Simulation summary

In the lab, TaC (Fm-3m) shows a = 4.456 Å and a density of 14.3 g/cm³ (face-centred cubic). We ran DFT-PBEsol on rock-salt TaC in Fm-3m, No. 225 and found that its unit-cell edge length a is 4.440 Å, its ρ_calc is 14.64 g/cm3, its mean distance to the closest neighbouring atom is 2.220 Å and its average nearest-neighbor distance around Ta (CN = 6) is 2.220 Å. When VZrRbF7 in Cmcm, No. 63 is calculated with r2SCAN+U, the ρ_calc is 3.95 g/cm3 and the E_hull (compound itself excluded from the hull) is 23 meV atom⁻¹. We ran PET-OMat-S (machine-learned potential) on NiAs2 in Fm-3m, No. 225 (remark: without LO-TO splitting) and found that its maximum zone-center phonon frequency (no LO-TO splitting) is 163 cm-1. When Cd3LiCsO4 in C2/m, No. 12 is calculated with DFT (r2SCAN), the ρ_calc is 6.25 g/cm3, the E_hull (compound itself excluded from the hull) is 42 meV atom⁻¹ and the E_coh is 3.21 eV per atom. We ran DFT-PBEsol on GePbC2 in P-4m2, No. 115 and found that its formation energy from the elements is 1.0 eV per atom. When Zr4CdSi2 in Cmmm is calculated with DFT (r2SCAN), the ρ_calc is 6.59 g/cm3, the E_coh is 5.14 eV per atom and the density of states at the Fermi level is 0.51 per eV per atom. When ZnKSb in P-6m2, No. 187 is calculated with DFT-PBEsol, the unit-cell edge length a is 4.488 Å, the c-axis lattice parameter is 5.306 Å, the ρ_calc is 4.059 g/cm3, the mean distance to the closest neighbouring atom is 2.963 Å, the minimum distance from Sb to its nearest neighbors is 2.591 Å and the maximum first-shell Sb–neighbour separation r_max is 2.591 Å. When Hg3Se2S in C2, No. 5 is calculated with HSE06+D3, the calculated Eg (direct) is 1.47 eV, the ρ_calc is 9.02 g/cm3 and the E_hull (compound itself excluded from the hull) is 4 meV atom⁻¹. When YIrC in P213 is calculated with DFT (r2SCAN), the E_hull (compound itself excluded from the hull) is 137 meV atom⁻¹ and the density of states at the Fermi level is 0.34 per eV per atom. When RhYB4 in Cmmm, No. 65 is calculated with DFT (r2SCAN), the ρ_calc is 6.38 g/cm3, the E_coh is 6.39 eV per atom and the density of states at the Fermi level is 0.21 per eV per atom. We ran PBEsol with the coupling to phonons on RuNb7 in Im-3m, No. 229 and found that its electronic specific heat coefficient γ is 25.95 mJ/(mol K²). When AgCu3NiSc in R3m, No. 160 is calculated with PET-OMat, quasi-harmonic to first order (on a structure that the potential relaxed and DFT didn't), the direction-averaged linear CTE at 300 K (MLIP) is 15.7 ×10⁻⁶ K⁻¹, the MLIP-predicted mean CLTE, 300 K to 1000 K is 16.3 ×10⁻⁶ K⁻¹, the Grüneisen parameter γ at 300 K (MLIP) is 1.96, the αa(300 K) from a machine-learned interatomic potential is 15.3 ×10⁻⁶ K⁻¹, the linear thermal expansivity parallel to b at T = 300 K (machine-learned force field) is 15.3 ×10⁻⁶ K⁻¹ and the thermal expansion coefficient along the c axis at 300 K from a machine-learned potential is 16.4 ×10⁻⁶ K⁻¹. We ran r2SCAN+D3(BJ) on a two-dimensional (2D) nanosheet of BiSbSeTe2 in P2_1/m, No. 11 (2 layers) and found that its cleaving energy is 0.3 J m⁻². We ran DFT (r2SCAN) on TaKB2O6 in Pmn2_1, No. 31 and found that its ρ_calc is 4.16 g/cm3, its E_hull (compound itself excluded from the hull) is 13 meV atom⁻¹ and its E_coh is 6.59 eV per atom. As measured, BeTe (zinc blende, F-43m) at ambient pressure has a smallest direct gap of 4.1 eV (300 K, optical reflection). We ran PBE0@PBE on BeTe in F-43m, No. 216 (at 6 GPa) and found that its calculated lowest direct bandgap is 5.022 eV. We ran DFT-PBEsol on B2NP in P-4m2, No. 115 and found that its lowest optical phonon frequency at Γ (imaginary shown as negative) is 256.3 cm-1.